Computed values

Ti4Cr2AlC5 in P63/mmc, double counting: fixed, bands: r2scan, kelvin: 600 by r2SCAN+DMFT at 600 K with a fixed double counting, paramagnetic → DMFT spectral gap in the paramagnetic state 0.0 eV, m*/m_band (DMFT) 1.48, linear specific-heat coefficient γ (DMFT, per f.u.) 18.0 mJ/(mol K²), largest long-time local moment (z component, paramagnetic DMFT) 0.55 μ_B, largest unscreened (instantaneous) local moment along one axis within DMFT 1.97 μ_B
orthorhombic Au2CdGeS4 in Pmn21, #31 by r²SCAN → atomic volume 23.4 Å^3/atom
trigonal Zn4Ta2O9 in P-3c1, #165 by r2SCANh → theoretical bandgap 4.52 eV
C7H9N2NaO6 in P-1 by r2SCAN + SOC (remark: The undoped crystal's own electrons and holes change the coefficient by 10 μV/K or more up to 10¹⁸ per cm³ at 900 K, and the second set's often at heavier doping and lower temperature too. Those values hang on the gap, and on giving electrons and holes the same relaxation time. r2SCAN usually makes a gap too narrow. HSE06 gives these bands a gap of 2.17 eV; The holes are so heavy that they may hop rather than move in bands, which the calculation assumes) → thermoelectric power of the undoped crystal at 900 K with density-of-states scattering 864 μV K⁻¹